r²SCAN+rVV10 run on CdC6I2 in R-3m finished: magnetic moment = 0.00 μB per formula unit